{"formula": "hexagonal VCs6As4", "sg": "P63mc", "xc": "r2SCAN+rVV10", "field gradient Vzz (V) [×10²¹ V/m²]": 0.10, "field gradient's asymmetry (V)": 0.17, "quadrupole coupling size (V) [MHz]": 0.123, "highest NQR line (V) [MHz]": 0.026}
{"formula": "HfNbN", "sg": "P3m1", "xc": "r2SCAN", "field gradient Vzz (Hf) [×10²¹ V/m²]": -4.62, "field gradient's asymmetry (Hf)": 0.00, "quadrupole coupling size (Hf) [MHz]": 377, "highest NQR line (Hf) [MHz]": 80.7, "field gradient Vzz (Nb) [×10²¹ V/m²]": -4.57, "field gradient's asymmetry (Nb)": 0.00}
{"formula": "LiFe(PO4)(OH)", "sg": "P-1", "xc": "r2SCAN+U", "field gradient Vzz (Li) [×10²¹ V/m²]": 0.115, "field gradient's asymmetry (Li)": 0.57, "quadrupole coupling size (Li) [MHz]": 0.111, "highest NQR line (Li) [MHz]": 0.058, "field gradient Vzz (H) [×10²¹ V/m²]": 3.55, "field gradient's asymmetry (H)": 0.07}
{"formula": "orthorhombic BiSr2S4", "sg": "Pbam", "xc": "r2SCAN+rVV10", "field gradient Vzz (Sr) [×10²¹ V/m²]": -3.60, "field gradient's asymmetry (Sr)": 0.98, "quadrupole coupling size (Sr) [MHz]": 26.5, "highest NQR line (Sr) [MHz]": 4.06, "field gradient Vzz (Bi) [×10²¹ V/m²]": -23.9, "field gradient's asymmetry (Bi)": 0.09}
{"formula": "orthorhombic RhCaP2O7", "sg": "Imma", "xc": "r2SCAN", "field gradient Vzz (P) [×10²¹ V/m²]": 4.96, "field gradient's asymmetry (P)": 0.72}
{"formula": "tetragonal PdKPS4", "sg": "I4/mcm", "xc": "r2SCAN+rVV10", "field gradient Vzz (S) [×10²¹ V/m²]": 15.3, "field gradient's asymmetry (S)": 0.91, "quadrupole coupling size (S) [MHz]": 25.8, "highest NQR line (S) [MHz]": 14.6}
{"formula": "rhombohedral SnPt3Sc4", "sg": "R-3m", "xc": "r2SCAN", "field gradient Vzz (Sn) [×10²¹ V/m²]": -5.15, "field gradient's asymmetry (Sn)": 0.00}
{"formula": "monoclinic gallium(I) bromide", "sg": "C2/m", "xc": "r2SCAN+rVV10", "field gradient Vzz (Ga) [×10²¹ V/m²]": -20.7, "field gradient's asymmetry (Ga)": 0.34, "quadrupole coupling size (Ga) [MHz]": 85.5, "highest NQR line (Ga) [MHz]": 43.6, "field gradient Vzz (Br) [×10²¹ V/m²]": -26.5, "field gradient's asymmetry (Br)": 0.09}
{"formula": "BaIrGa4", "sg": "Pmma", "xc": "r2SCAN", "field gradient Vzz (Ba) [×10²¹ V/m²]": -7.10, "field gradient's asymmetry (Ba)": 0.63, "quadrupole coupling size (Ba) [MHz]": 40.5, "highest NQR line (Ba) [MHz]": 21.6}
{"formula": "hexagonal Ir3SrGe2", "sg": "P6/mmm", "xc": "r2SCAN", "field gradient Vzz (Sr) [×10²¹ V/m²]": 2.93, "field gradient's asymmetry (Sr)": 0.00, "quadrupole coupling size (Sr) [MHz]": 21.6, "highest NQR line (Sr) [MHz]": 3.60, "field gradient Vzz (Ge) [×10²¹ V/m²]": -7.37, "field gradient's asymmetry (Ge)": 0.00}
{"formula": "orthorhombic Fe5Sc2C4", "sg": "Fmmm", "xc": "r2SCAN", "field gradient Vzz (Sc) [×10²¹ V/m²]": -0.82, "field gradient's asymmetry (Sc)": 0.66, "quadrupole coupling size (Sc) [MHz]": 4.37, "highest NQR line (Sc) [MHz]": 0.894, "field gradient Vzz (C) [×10²¹ V/m²]": -1.33, "field gradient's asymmetry (C)": 1}
{"formula": "orthorhombic Au2SrSiTe4", "sg": "I222", "xc": "r2SCAN+rVV10", "field gradient Vzz (Te) [×10²¹ V/m²]": -39.9, "field gradient's asymmetry (Te)": 0.96}
{"formula": "monoclinic C7H3BrFNO3", "sg": "P21", "xc": "r2SCAN+rVV10", "field gradient Vzz (N) [×10²¹ V/m²]": -2.07, "field gradient's asymmetry (N)": 0.25, "quadrupole coupling size (N) [MHz]": 1.02, "highest NQR line (N) [MHz]": 0.831, "field gradient Vzz (Br) [×10²¹ V/m²]": 79.4, "field gradient's asymmetry (Br)": 0.15}
{"formula": "orthorhombic TiHfSi2", "sg": "Pmn21", "xc": "r2SCAN", "field gradient Vzz (Hf) [×10²¹ V/m²]": -6.74, "field gradient's asymmetry (Hf)": 0.16, "quadrupole coupling size (Hf) [MHz]": 549, "highest NQR line (Hf) [MHz]": 117, "field gradient Vzz (Ti) [×10²¹ V/m²]": -1.13, "field gradient's asymmetry (Ti)": 0.02}
{"formula": "tetragonal AlHfRh2", "sg": "I4/mmm", "xc": "r2SCAN", "field gradient Vzz (Al) [×10²¹ V/m²]": -0.07, "field gradient's asymmetry (Al)": 0.00, "quadrupole coupling size (Al) [MHz]": 0.248, "highest NQR line (Al) [MHz]": 0.074}
{"formula": "tetragonal ZnRuBa2N", "sg": "P4/mmm", "xc": "r2SCAN+rVV10", "field gradient Vzz (Ba) [×10²¹ V/m²]": -22.8, "field gradient's asymmetry (Ba)": 0.01, "quadrupole coupling size (Ba) [MHz]": 130, "highest NQR line (Ba) [MHz]": 65.2, "field gradient Vzz (Ru) [×10²¹ V/m²]": -22.1, "field gradient's asymmetry (Ru)": 0.00}
{"formula": "rhombohedral RhNi2Sc4", "sg": "R-3m", "xc": "r2SCAN", "field gradient Vzz (Ni) [×10²¹ V/m²]": -0.83, "field gradient's asymmetry (Ni)": 0.00, "quadrupole coupling size (Ni) [MHz]": 3.24, "highest NQR line (Ni) [MHz]": 1.62, "field gradient Vzz (Rh) [×10²¹ V/m²]": 0.01}
{"formula": "rhombohedral Ca3Na2Br6Cl2", "sg": "R-3m", "xc": "r2SCAN+rVV10", "field gradient Vzz (Na) [×10²¹ V/m²]": -0.29, "field gradient's asymmetry (Na)": 0.00, "quadrupole coupling size (Na) [MHz]": 0.739, "highest NQR line (Na) [MHz]": 0.369, "field gradient Vzz (Ca) [×10²¹ V/m²]": -0.60, "field gradient's asymmetry (Ca)": 0.12}
{"formula": "orthorhombic ZnLaTlSe3", "sg": "Cmcm", "xc": "r2SCAN+rVV10", "field gradient Vzz (Zn) [×10²¹ V/m²]": -3.96, "field gradient's asymmetry (Zn)": 0.13, "quadrupole coupling size (Zn) [MHz]": 11.7, "highest NQR line (Zn) [MHz]": 3.49}
{"formula": "orthorhombic SrBaOSe", "sg": "Pca21", "xc": "r2SCAN+rVV10", "field gradient Vzz (Ba) [×10²¹ V/m²]": -9.74, "field gradient's asymmetry (Ba)": 0.51, "quadrupole coupling size (Ba) [MHz]": 55.6, "highest NQR line (Ba) [MHz]": 29.0, "field gradient Vzz (Sr) [×10²¹ V/m²]": 10.3, "field gradient's asymmetry (Sr)": 0.12}
{"formula": "Ti6NiPt5", "sg": "C2/m", "xc": "r2SCAN", "field gradient Vzz (Ni) [×10²¹ V/m²]": -1.96, "field gradient's asymmetry (Ni)": 0.08, "quadrupole coupling size (Ni) [MHz]": 7.68, "highest NQR line (Ni) [MHz]": 3.84}
{"formula": "lizardite-2H1 (Mg3Si2O9H4)", "xc": "r2SCAN+rVV10", "field gradient Vzz (Mg) [×10²¹ V/m²]": 0.65, "field gradient's asymmetry (Mg)": 0.56, "quadrupole coupling size (Mg) [MHz]": 3.12, "highest NQR line (Mg) [MHz]": 0.887, "field gradient Vzz (Si) [×10²¹ V/m²]": -2.05, "field gradient's asymmetry (Si)": 0.00}
{"formula": "rhombohedral Zr8C4ON3", "sg": "R-3m", "xc": "r2SCAN", "field gradient Vzz (O) [×10²¹ V/m²]": -0.64, "field gradient's asymmetry (O)": 0.00, "quadrupole coupling size (O) [MHz]": 0.393, "highest NQR line (O) [MHz]": 0.118, "field gradient Vzz (N) [×10²¹ V/m²]": -0.56, "field gradient's asymmetry (N)": 0.69}
{"formula": "monoclinic CdAt3", "sg": "C2", "xc": "r2SCAN+rVV10", "field gradient Vzz (Cd) [×10²¹ V/m²]": 3.89, "field gradient's asymmetry (Cd)": 0.58}
{"formula": "Ba2PtZrO6", "sg": "Fm-3m", "xc": "r2SCAN", "field gradient Vzz (Ba) [×10²¹ V/m²]": 0.00, "field gradient Vzz (Pt) [×10²¹ V/m²]": 0.00, "field gradient Vzz (Zr) [×10²¹ V/m²]": 0.00, "field gradient Vzz (O) [×10²¹ V/m²]": 11.3, "field gradient's asymmetry (O)": 0.00, "quadrupole coupling size (O) [MHz]": 6.97}
{"formula": "cubic NiV6Si", "sg": "Pm-3", "xc": "r2SCAN", "field gradient Vzz (V) [×10²¹ V/m²]": 3.12, "field gradient's asymmetry (V)": 0.47, "quadrupole coupling size (V) [MHz]": 3.92, "highest NQR line (V) [MHz]": 0.821, "field gradient Vzz (Ni) [×10²¹ V/m²]": 0.00, "field gradient Vzz (Si) [×10²¹ V/m²]": 0.00}
{"formula": "orthorhombic Ir2RhLaB2", "sg": "Cmmm", "xc": "r2SCAN", "field gradient Vzz (La) [×10²¹ V/m²]": 33.5, "field gradient's asymmetry (La)": 0.11, "quadrupole coupling size (La) [MHz]": 167, "highest NQR line (La) [MHz]": 35.8, "field gradient's asymmetry (Rh)": 0.68}
{"formula": "orthorhombic TcAg3Cl8", "sg": "C222", "xc": "r2SCAN+rVV10", "field gradient Vzz (Tc) [×10²¹ V/m²]": 2.92, "field gradient's asymmetry (Tc)": 0.24, "quadrupole coupling size (Tc) [MHz]": 9.11, "highest NQR line (Tc) [MHz]": 1.51}
{"formula": "orthorhombic HfCuTlSe3", "sg": "Cmcm", "xc": "r2SCAN", "field gradient Vzz (Tl) [×10²¹ V/m²]": -4.08, "field gradient's asymmetry (Tl)": 0.13, "field gradient Vzz (Cu) [×10²¹ V/m²]": 0.77, "field gradient's asymmetry (Cu)": 0.44, "quadrupole coupling size (Cu) [MHz]": 4.11, "highest NQR line (Cu) [MHz]": 2.12}
{"formula": "Sm7VO4Se8", "sg": "Pbam", "xc": "r2SCAN", "field gradient Vzz (V) [×10²¹ V/m²]": 10.4, "field gradient's asymmetry (V)": 0.38, "quadrupole coupling size (V) [MHz]": 13.0, "highest NQR line (V) [MHz]": 2.75}
{"formula": "orthorhombic CrBaTe3", "sg": "Pbcm", "xc": "r2SCAN+rVV10", "field gradient Vzz (Ba) [×10²¹ V/m²]": -4.60, "field gradient's asymmetry (Ba)": 0.25, "quadrupole coupling size (Ba) [MHz]": 26.2, "highest NQR line (Ba) [MHz]": 13.3, "field gradient Vzz (Cr) [×10²¹ V/m²]": -0.66, "field gradient's asymmetry (Cr)": 0.62}
{"formula": "NaLi6SbO6", "sg": "R-3m", "xc": "r2SCAN", "field gradient Vzz (Na) [×10²¹ V/m²]": -0.72, "field gradient's asymmetry (Na)": 0.00, "quadrupole coupling size (Na) [MHz]": 1.81, "highest NQR line (Na) [MHz]": 0.905, "field gradient Vzz (Li) [×10²¹ V/m²]": 0.20, "field gradient's asymmetry (Li)": 0.34}